compound	symmetry	theory	remark	result
cadmium(II) iodide	R3̄m, no. 166	r2SCAN+rVV10	-	unit cell volume (hexagonal axes) 324.0 Å³; number of formula units Z 3; volume per atom 36.00 Å³
AlCu₂Nb₃	P4/mmm, no. 123	PET-OMat-S (machine-learned potential)	-	unit cell volume (6 atoms) 94.35 Å³
In₂Mg₂Te₅	C2, no. 5	r2SCAN+rVV10	-	unit cell volume (Z = 2) 628.9 Å³
K2WO4	C2/m	r2SCAN	-	unit cell volume (Z = 4) 511.3 Å³
Ca2AsI	P3m1	LDA	-	unit cell volume (4 atoms) 126.6 Å³; volume per atom 31.64 Å³
Al₂LaMg	P4/mmm, no. 123	optB88-vdW	-	unit cell volume (Z = 1) 96.46 Å³
LaBi2Sb	C2/m	SevenNet-l3i5 (machine-learned potential)	-	unit cell volume (Z = 2) 247.4 Å³
PbSnS₂	P4/mmm, no. 123	LDA	-	unit cell volume (4 atoms) 95.02 Å³
Pd₂MnHf₃	P4mm, no. 99	SevenNet-0 (machine-learned potential)	-	unit cell volume (Z = 1) 109.5 Å³
MgSbS2Br	C2/m	PET-OMat-S (machine-learned potential)	-	unit cell volume (20 atoms) 485.1 Å³
CaFe₂P₂O₈	C2/c, no. 15	r2SCAN+U	-	unit cell volume (104 atoms) 1282 Å³
MgScSe2	R-3m	HISS	-	unit cell volume (hexagonal axes, Z = 3) 242.8 Å³; volume per atom 20.23 Å³
Rh2In2Sn	P-3m1	HSEsol	-	unit cell volume (Z = 1) 92.34 Å³
double perovskite ReFeCa₂O₆	-	r2SCAN	-	unit cell volume (20 atoms) 228.2 Å³
In₅Pd₃	R3̄m, no. 166	r2SCAN	-	unit cell volume (hexagonal axes, Z = 3) 497.3 Å³; volume per atom 20.72 Å³
L12 PtFe₃	Pm3̄m, no. 221	revPBE	-	unit cell volume (Z = 1) 53.64 Å³; volume per atom 13.41 Å³
Th₄Sm₂LaN₇	R3̄m, no. 166	r2SCAN	-	unit cell volume (hexagonal axes) 720.7 Å³; number of formula units Z 3; volume per atom 17.16 Å³
V₂NbWO₈	Cmmm, no. 65	PET-OMat-S (machine-learned potential)	doubtful: it relaxed to a cell whose proportions differ from the given one's by over 8%	unit cell volume (24 atoms) 277.0 Å³; volume per atom 11.54 Å³
AlB2-type erbium disilicide	-	BEEF-vdW	-	unit cell volume 55.59 Å³; number of atoms in the cell 3; volume per atom 18.53 Å³
Pt₂ThK	Pmmn, no. 59	r2SCAN	-	unit cell volume (Z = 2) 215.6 Å³
Pt₃Si₂	R3̄m, no. 166	r2SCAN	-	unit cell volume (hexagonal axes) 486.4 Å³; number of atoms in the cell 30
TiMn3B4	Pm	r2SCAN	-	unit cell volume (8 atoms) 72.64 Å³
Li2ZnH	R-3m	r2SCAN	-	unit cell volume (hexagonal axes, Z = 3) 135.8 Å³; volume per atom 11.32 Å³
ordered Al₀.₅In₀.₅N	P4̄m2, no. 115	revPBE	-	unit cell volume (4 atoms) 53.47 Å³